{"compound": "tetragonal Ba4Zr2Nb10O17F2", "space_group": "#139", "method": "r2SCAN meta-GGA", "total magnetic moment per formula unit [μB]": 0.00}
{"compound": "trigonal Ba2Pd", "space_group": "#164", "method": "r2SCAN meta-GGA", "total magnetic moment per formula unit [μB]": 0.00}
{"compound": "tetragonal NdNiSb2", "space_group": "#129", "method": "PBEsol+U", "remark": "other calculations of this phase find no net moment", "total magnetic moment per formula unit [μB]": 3.78}
{"compound": "FeZnCr4O8", "space_group": "Cm", "method": "PBE+U", "total magnetic moment per formula unit [μB]": 0.00}
{"compound": "Fe3Pt", "space_group": "Immm", "method": "DFT-LDA", "total magnetic moment per formula unit [μB]": 8.47}
{"compound": "MgB2O4", "space_group": "P21/c", "method": "PBE0", "total magnetic moment per formula unit [μB]": 0.00}
{"compound": "tetragonal V2Mn4AlSi", "space_group": "#123", "method": "r2SCAN meta-GGA", "total magnetic moment per formula unit [μB]": 9.0}
{"compound": "rhombohedral TiSnO3", "space_group": "#148", "method": "r2SCAN+U", "total magnetic moment per formula unit [μB]": 0.00}
{"compound": "orthorhombic PbLuAuSe3", "space_group": "#63", "method": "rev-vdW-DF2", "total magnetic moment per formula unit [μB]": 0.00}
{"compound": "TiFePb2O6", "space_group": "Fm-3m", "method": "TM", "remark": "another spin order may be lower", "total magnetic moment per formula unit [μB]": 2.0}
{"compound": "triclinic CuMgV2O6", "space_group": "#1", "method": "r2SCAN+U", "total magnetic moment per formula unit [μB]": 1.0}
{"compound": "rhombohedral CsMnCl3 (cesium manganese chloride)", "space_group": "#160", "method": "GGA-PBEsol", "remark": "another spin order may be lower", "total magnetic moment per formula unit [μB]": 1.67}
{"compound": "marcasite chromium diantimonide", "method": "BEEF-vdW", "remark": "in its own antiferromagnetic order", "total magnetic moment per formula unit [μB]": 0.00}
{"compound": "Mn12O17F7", "space_group": "P1", "method": "r2SCAN+U", "total magnetic moment per formula unit [μB]": 43.00}
{"compound": "tetragonal LiGdHg16Be2Se20", "space_group": "#81", "method": "r2SCAN+rVV10", "remark": "the magnetic order is undecided", "total magnetic moment per formula unit [μB]": 7.00}
{"compound": "orthorhombic MnGe2Se4", "space_group": "#40", "method": "r2SCAN meta-GGA", "total magnetic moment per formula unit [μB]": 0.00}